| formula | symmetry | method | result |
|---|---|---|---|
| tetragonal Fe4AuC2P | I4/mcm, #140 | PBE | conventional cell volume (32 atoms) 344.3 Å³; volume per atom 10.76 Å³ |
| cubic LiHfPtIn | F-43m, #216 | PBE | unit-cell volume 276.5 Å³; number of formula units Z 4; volume per atom 17.28 Å³ |